DFT results

Formula; Symmetry; Method; Result
Cu3 Se2 Ta1 Te2; Cmm2; r2SCAN+rVV10; "C11 88.6 GPa; C12 23.1 GPa; C13 22.2 GPa; C22 68.6 GPa; C23 20.0 GPa; C33 75.9 GPa"
LaY5As6; C2/m; r2SCAN+rVV10; "C44 68.7 GPa; C55 68.5 GPa; C66 54.8 GPa; C15 -19.2 GPa; C25 19.0 GPa; C35 0.0 GPa"
In5 Sc1 Zr4; P4/mmm; r²SCAN; "C11 157 GPa; C12 52.5 GPa; C13 71.7 GPa; C33 138 GPa; C44 78.1 GPa; C66 35.6 GPa"
Pt6 Zn5 Zr1; Cmmm; r²SCAN; "C11 260 GPa; C12 167 GPa; C13 154 GPa; C22 264 GPa; C23 159 GPa; C33 259 GPa"
Ni1 Pd6 V2; Fmmm; r²SCAN; "C11 243 GPa; C12 149 GPa; C13 154 GPa; C22 249 GPa; C23 145 GPa; C33 251 GPa"
Ag1 Cu1 O4 Ru1; Imma; r²SCAN; "C11 154 GPa; C12 74.9 GPa; C13 114 GPa; C22 272 GPa; C23 103 GPa; C33 182 GPa"
ordered Ge0.4375Si0.5625; P1; r²SCAN; "C24 0.0 GPa; C25 0.0 GPa; C26 0.0 GPa; C34 0.1 GPa; C35 0.0 GPa; C36 0.0 GPa"
Ni5GeSe2; I4/mmm; r2SCAN+rVV10; "C11 176 GPa; C12 42.2 GPa; C13 30.3 GPa; C33 66.6 GPa; C44 31.8 GPa; C66 73.0 GPa"
ScHfCu2Al4; Amm2; r²SCAN; "C44 66.0 GPa; C55 42.2 GPa; C66 107 GPa"
Y8Cu; P-62m; r²SCAN; "C11 78.6 GPa; C12 28.3 GPa; C13 23.9 GPa; C33 86.3 GPa; C44 31.1 GPa"
I4 In1 Na1 O12; P2_1/c; r2SCAN+rVV10; "C11 110 GPa; C12 19.7 GPa; C13 26.4 GPa; C22 52.8 GPa; C23 36.1 GPa; C33 56.0 GPa"
Hf3 S4; Cmmm; r²SCAN; "C44 31.0 GPa; C55 104 GPa; C66 34.7 GPa"
Cr1 Ge1 O6 W1; P4_2nm; r2SCAN+U; "C11 343 GPa; C12 215 GPa; C13 178 GPa; C33 472 GPa; C44 144 GPa; C66 243 GPa"
Sc6CS5; C2/m; r²SCAN; "C11 198 GPa; C12 54.9 GPa; C13 66.8 GPa; C22 194 GPa; C23 65.9 GPa; C33 188 GPa"
S1 Y4 Zn2; C2/m; r²SCAN; "C11 82.7 GPa; C12 54.7 GPa; C13 49.0 GPa; C22 110 GPa; C23 32.5 GPa; C33 118 GPa"
Bi2 In1 O6 Sc1; R3; r²SCAN; "C11 176 GPa; C12 98.2 GPa; C13 37.0 GPa; C33 119 GPa; C44 35.4 GPa; C14 18.1 GPa"
C12H8CuN6O7; C2/c; r2SCAN+rVV10; "C11 31.4 GPa; C12 16.2 GPa; C13 20.5 GPa; C22 28.3 GPa; C23 14.9 GPa; C33 35.7 GPa"
Ge1 O4 Pt1; P2/m; r²SCAN; "C11 291 GPa; C12 134 GPa; C13 247 GPa; C22 530 GPa; C23 182 GPa; C33 342 GPa"
Ba2 Ga1 Zn2; C2/m; r²SCAN; "C44 10.8 GPa; C55 8.4 GPa; C66 10.4 GPa; C15 5.3 GPa; C25 -3.8 GPa; C35 3.9 GPa"
Nb3Te4; C2/m; r²SCAN; "C44 43.3 GPa; C55 37.0 GPa; C66 45.9 GPa; C15 -6.2 GPa; C25 12.3 GPa; C35 12.1 GPa"
Sb1 Te1 Ti1; Immm; r²SCAN; "C11 132 GPa; C12 24.1 GPa; C13 66.9 GPa; C22 204 GPa; C23 27.6 GPa; C33 131 GPa"
CrSnS3; P21/m; r2SCAN+rVV10; C46 3.2 GPa
Cd1 Mo3 O12 Th1; P6_3/m; r²SCAN; "C11 67.4 GPa; C12 1.7 GPa; C13 29.1 GPa; C33 109 GPa; C44 27.3 GPa"
Mg1 O12 V5; P1; r2SCAN+U; "C24 -17.5 GPa; C25 1.6 GPa; C26 -2.5 GPa; C34 -7.1 GPa; C35 -13.3 GPa; C36 -3.8 GPa"
Cs3SbS4·H2O; P2_1/c; r2SCAN+rVV10; "C44 11.6 GPa; C55 7.1 GPa; C66 7.6 GPa; C15 -0.8 GPa; C25 -1.0 GPa; C35 -0.6 GPa"
silver iron oxide; C2/c; r2SCAN+U; "C44 52.9 GPa; C55 41.3 GPa; C66 24.3 GPa; C15 47.4 GPa; C25 8.1 GPa; C35 -37.8 GPa"
Y6C2Te3S; C2/m; r²SCAN; C46 14.1 GPa
SrAlGeH; P3m1; r²SCAN; "C11 144 GPa; C12 36.2 GPa; C13 20.7 GPa; C33 71.9 GPa; C44 42.0 GPa; C14 -15.1 GPa"
Sc3ZnGa; Cmcm; r²SCAN; "C44 74.6 GPa; C55 29.2 GPa; C66 74.4 GPa"
Ag1 S2 Y1; P3m1; r²SCAN; "C11 111 GPa; C12 46.2 GPa; C13 46.2 GPa; C33 96.0 GPa; C44 5.8 GPa; C14 0.5 GPa"
InSbS; C2/m; r2SCAN+rVV10; "C11 30.4 GPa; C12 5.6 GPa; C13 10.9 GPa; C22 74.9 GPa; C23 12.9 GPa; C33 26.3 GPa"
N2 O1 Zr2; P1; r²SCAN; "C24 1.5 GPa; C25 3.2 GPa; C26 -6.4 GPa; C34 2.8 GPa; C35 1.5 GPa; C36 9.2 GPa"